Within r²SCAN, the (110) surface of Ti2GeSi in Pmn21 is found to have a surface energy of 1.65 J/m2.

A (110)-oriented surface of ordered W0.5Mo0.5Si in P4mm (slab thickness = 11.2 Å) was studied in HSEsol (remark: doubtful: it includes the strain energy of another functional's geometry), where its surface energy equals 2.68 J/m2.

Within r²SCAN, the (100) surface of VAuGa in P4/nmm (ending in VAuGa over VAuGa) is found to have a surface energy of 1.58 J/m2.

The (121) surface of Pb16Zr15WO48 in P1 was studied in r²SCAN, where its surface energy equals 1.13 J/m2.

A (001)-oriented surface of Bi3 Sr2 in Pnna (slab thickness = 13.1 Å) was studied in PET-MAD-S 1.6 (machine-learned potential) (remark: doubtful: the cells may differ in a second way, such as a distortion that only some of them made, so their differences needn't come from the stated change), where its surface energy equals 0.65 J/m2.

Within BLYP, the (001) surface of CrNi2 in I4/mmm (10.7 Å film) (remark: doubtful: it includes the strain energy of another functional's geometry) is found to have a surface energy of 1.58 J/m2.

The (101) surface of LuCoC in P21/c (no spin) was studied in GGA-PBEsol, where its surface energy equals 1.64 J/m2.

A (103)-oriented surface of C2 Si1 V5 in Immm was studied in r²SCAN, where its surface energy equals 2.45 J/m2.

A (100)-oriented surface of Al1 B3 Fe10 in Fm-3m was studied in r²SCAN, where its surface energy equals 2.54 J/m2.

A (10-10)-oriented surface of Ir1 Ru3 in P6_3/mmc (slab thickness = 9.3 Å) was studied in LDA (remark: doubtful: it includes the strain energy of another functional's geometry), where its surface energy equals 3.54 J/m2.

Within r2SCAN+rVV10, a (10-1)-oriented surface of C26H20N4O18Tb2 in P-1 (outermost layer H (out of CH), subsurface 2 H (out of CH2O), O, half a layer of C2H2O2, CO (out of CH2O), C (out of CH) and C2H) is found to have a surface energy of 0.30 J/m2.

A (110)-oriented surface of YAl2 (yttrium dialuminide) in I4_1/amd was studied in r²SCAN, where its surface energy equals 1.20 J/m2.

A (10-13)-oriented surface of Mg1 Ru6 Zr5 in P-3m1 was studied in r²SCAN, where its surface energy equals 2.53 J/m2.

A (1-10)-oriented surface of Ba3 O11 Te4 in P-1 was studied in r2SCAN+rVV10, where its surface energy equals 0.50 J/m2.

A (011)-oriented surface of Cu8 Th1 Y3 in Pmm2 was studied in r²SCAN, where its surface energy equals 1.21 J/m2.

A (010)-oriented surface of Ag4 Au3 in Immm (slab thickness = 8.2 Å) was studied in HSE12s (remark: doubtful: it includes the strain energy of another functional's geometry), where its surface energy equals 0.89 J/m2.